Simulation summary

rhombohedral NiPt2Al4 (R-3m) by r2SCAN meta-GGA => E above hull 20 meV atom⁻¹, cohesive energy 5.29 eV atom⁻¹, N(E_F) 0.40 per eV per atom, unrenormalised electronic heat capacity coefficient 6.58 mJ/(mol K²), mass per unit volume 8.94 g/cm^3, formation energy E_f calculated with spin–orbit coupling (SOC) -0.937 eV atom⁻¹
hexagonal La3Se5 (P63/mcm) by r2SCAN+rVV10 => E above hull 44 meV atom⁻¹, cohesive energy 5.47 eV atom⁻¹, N(E_F) 0.06 per eV per atom, unrenormalised electronic heat capacity coefficient 1.12 mJ/(mol K²), mass per unit volume 6.32 g/cm^3
tetragonal MnNi3Zn2 (P4/mmm) by r2SCAN meta-GGA => E above hull 19 meV atom⁻¹, cohesive energy 3.61 eV atom⁻¹, N(E_F) 0.36 per eV per atom, unrenormalised electronic heat capacity coefficient 5.10 mJ/(mol K²), mass per unit volume 8.46 g/cm^3
rhombohedral Ir3Zn2 (R-3m) by r2SCAN meta-GGA => E above hull 50 meV atom⁻¹, cohesive energy 5.01 eV atom⁻¹, N(E_F) 0.44 per eV per atom, unrenormalised electronic heat capacity coefficient 5.15 mJ/(mol K²), mass per unit volume 16.89 g/cm^3, formation energy E_f calculated with spin–orbit coupling (SOC) -0.145 eV atom⁻¹
tetragonal UZrRh6 (P4/mmm) by r2SCAN meta-GGA => E above hull 0.0 meV atom⁻¹, cohesive energy 6.23 eV atom⁻¹, N(E_F) 0.66 per eV per atom, unrenormalised electronic heat capacity coefficient 12.40 mJ/(mol K²), mass per unit volume 12.69 g/cm^3, formation energy E_f calculated with spin–orbit coupling (SOC) -0.784 eV atom⁻¹
monoclinic Ca3Cu2Zn4 (C2/m) by r2SCAN meta-GGA => E above hull 46 meV atom⁻¹, cohesive energy 2.42 eV atom⁻¹, N(E_F) 0.55 per eV per atom, unrenormalised electronic heat capacity coefficient 11.79 mJ/(mol K²), mass per unit volume 4.57 g/cm^3
orthorhombic Cu5Au6 (Immm) by r2SCAN meta-GGA => E above hull 31 meV atom⁻¹, cohesive energy 3.66 eV atom⁻¹, N(E_F) 0.30 per eV per atom, unrenormalised electronic heat capacity coefficient 7.7 mJ/(mol K²), mass per unit volume 14.8 g/cm^3, formation energy E_f calculated with spin–orbit coupling (SOC) -0.032 eV atom⁻¹
orthorhombic HfTaAs (Pnma) by r2SCAN meta-GGA => E above hull 0.0 meV atom⁻¹, cohesive energy 6.52 eV atom⁻¹, N(E_F) 0.46 per eV per atom, unrenormalised electronic heat capacity coefficient 3.21 mJ/(mol K²), mass per unit volume 13.51 g/cm^3, formation energy E_f calculated with spin–orbit coupling (SOC) -0.803 eV atom⁻¹